| compound | symmetry | case | theory | remark | result | observed |
|---|---|---|---|---|---|---|
| Rb₂KInBr₄ | No. 10 | [001] axis strained uniaxially by +1% | r2SCAN | - | lowest ω_opt(Γ) (< 0 if imaginary) 25.17 1/cm; mean electronic dielectric constant ε∞ 2.930; direction-averaged n(0) 1.712 | - |
| ordered In₀.₂₅Ga₀.₇₅Te | No. 160 | - | r2SCAN+rVV10 | - | net spin moment 0.00 Bohr magnetons per atom | - |
| CrMnCoGe | No. 216 | - | r2SCAN | - | saturation magnetic polarisation Js 0.48 T; degree of spin polarisation at the Fermi energy 98 % | - |
| BaMgC₂O₆ | No. 148 | - | PBEsol | - | mean electronic dielectric constant ε∞ 2.856; direction-averaged n(0) 1.690; Δn (ne − no) -0.189 | BaMgC2O6 (norsethite, R32): refractive index = 1.515 (single crystal, at 589 nm, along c, natural) |
| CsGdMnTe₃ | No. 63 | 155Gd Mössbauer spectrum | r2SCAN+rVV10 | - | Gd Mössbauer isomer shift with respect to a source in SmPd₃ 0.54 mm/s; Gd Mössbauer quadrupole coupling constant e²qQ 2.14 mm/s; Gd-site Vzz 4.85 ×10²¹ V/m²; asymmetry parameter of the electric field gradient at Gd 0.06 | - |
| K₄BiF | No. 63 | - | r2SCAN shifted to the HSE06 gap+SOC | - | refractive index n along [100] at λ = 589 nm 2.55; refractive index for 589 nm light polarised parallel to the b-axis 2.74; refractive index along the c axis at 589 nm 2.46 | - |
| Ca₃Pd₄As₄ | No. 71 | neutral calcium vacancy, 4j, frac. coords. 0.5 0 0.35, μ_Ca at the Ca-rich limit | r2SCAN | - | unrelaxed defect formation energy 3.78 eV; Δμ_tot 0.0 μB | - |
| Ca6Bi2AsP | P21/c | O on Bi's site | r2SCAN+rVV10 with HSE06 band edges | - | trap level Et − Ev (0/+) 1.04 eV; trap depth Ec − Et (0/+) 0.32 eV | - |
| ordered In₀.₁₂₅Ga₀.₈₇₅Se₀.₇₅S₀.₂₅ | No. 156 | [112̄0] axis strained uniaxially by -2% | MACE-MPA-0+D3(BJ) (machine-learned potential) | - | lowest ω_opt(Γ) (< 0 if imaginary) 10.56 1/cm | - |
| Cr₃RhAs₄ | No. 10 | - | r2SCAN+SOC | - | magnetization due to electron spin 0.30 T | - |
| C₄H₄I₂CdN₂ | No. 15 | - | r2SCAN+D3(BJ) | - | computed smallest valence-to-conduction band gap at the same k-point 2.157 eV | - |
| CrS | No. 194 | - | r2SCAN | - | ρ 4.37 g/cm^3; decomposition energy ΔEd (compound minus competing phases) 27 meV atom⁻¹; E_coh per atom 4.09 eV per atom; total density of states (TDOS) at EF 0.40 per eV per atom | density = 4.85 g/cm³ (hexagonal); CrS (phase not stated): cohesive energy = 824 kJ/mol (heats of formation) |
| LaPt₅ | No. 191 | - | r2SCAN | - | unscreened intraband plasma energy 5.00 eV; smallest eigenvalue of the unscreened plasma frequency tensor 4.26 eV; negative of the ratio of the real to the imaginary part of the permittivity at 633 nm 0.23; opaque-surface solar absorptance α_sol 35 %; T_lum (film thickness 10 nm) 18 %; avg. Im ε_inter for λ from 800 to 2500 nm 39 | - |
| Na2CuF5 | Imm2 | - | r2SCAN shifted to the HSE06 gap | - | refractive index in the long-wavelength limit 1.50; clamped-ion dielectric permittivity ε(∞) 2.26; refractive index at a wavelength of 589 nm 1.55; Δn(λ → ∞) 0.137; 589 nm birefringence 0.184; V-number 15 | - |
| Zr₀.₇₇Zn₀.₁₃Nb₀.₀₅Te₀.₀₅O₁.₈₉₅ glass | - | - | r2SCAN+rVV10 | a learned potential made the glass; this method failed its lab check; its conductivities tend to be low | kAF (T = 600 K) 1.12 W/m-K | - |
| ordered Mg₀.₈Hg₀.₂S | No. 36 | - | r2SCAN | - | V/N 23.3 Å3/atom | - |
| SrSiAs₂(110) surface | No. 122 | 7.5 Å thin film | PET-OMAD-S (machine-learned potential) | - | surface energy per unit area 0.55 J m-2 | - |
| Bi3InO6 | R-3 | interstitial H | HSE06 | - | trap level Et − Ev (-/+) 2.65 eV; trap depth Ec − Et (-/+) 0.74 eV | - |
| HfFeIrIn | F-43m | +2.4% biaxial strain in the (110) plane | r2SCAN | - | ρ 13.67 g/cm^3; average nearest-neighbour interatomic distance 2.733 angstrom; shortest Fe nearest-neighbour distance 2.729 angstrom; longest Fe–X distance (X = first-shell neighbor) 2.821 angstrom; out-of-plane strain ε⊥ for the (110) orientation -1.686 % | - |
| RbBiCoCl₆ | No. 5 | - | r2SCAN+U+rVV10 | - | unsigned on-site spin magnetic moment (Co, w/ SOC) 2.69 μB; net spin moment with SOC 3.00 μB per formula unit | - |
| monoclinic Ga₂O₃ | - | carbon dopant on an oxygen site neighboring a magnesium dopant on a gallium site | HSE06 | the host may rearrange around C_O–Mg_Ga(+3) | binding energy of the complex for (C(O)-Mg(Ga))³⁺ formed from C(O)⁴⁺ + Mg(Ga)⁻ (energy released on pairing) 1.04 eV | - |
| Cs₂Na₃TlO₄ | No. 14 | - | r2SCAN | - | first-order pressure coefficient of the electronic gap 67.7 meV/GPa; computed volumetric deformation potential of the energy gap -2.69 eV; computed V(∂Eg^dir/∂V) -2.70 eV; bulk modulus −V(∂P/∂V) 39.7 GPa | - |
| YScSbAsO₈ | No. 119 | - | HSE06 | - | computed smallest valence-to-conduction band gap at the same k-point 4.749 eV | - |
| TiSTe | No. 166 | - | r2SCAN+D3(BJ) | without LO-TO splitting | highest Γ-point phonon frequency 360 1/cm | - |